Formula; Symmetry; Theory; Result
Cu₂F₆La; C2/m, #12; DFT-r2SCAN; m(Cu) 0.43 μB
Ga₄NiRh₅; P4/mmm, #123; DFT-r2SCAN; m(Ni) 1.07 μB
Na2LiNpI6; R3; r2SCAN+U; m(Np) 3.86 μB
Li₂MnS₄Sc; P2/m, #10; DFT-r2SCAN; m(Mn) 3.81 μB
Ni₅Pt₆Zr; Cmmm, #65; DFT-r2SCAN; m(Zr) -0.09 μB
C₂₀H₃₂Cl₂CuN₄O₁₂; P1̄, #2; r2SCAN+rVV10; m(Cu) 0.75 μB
Co₉MoV₂; P4/mmm, #123; DFT-r2SCAN; "m(V) -1.03 μB; m(Mo) -0.34 μB"
CoFeNi₆; P4/mmm, #123; DFT-r2SCAN; "m(Fe) 3.17 μB; m(Co) 2.09 μB"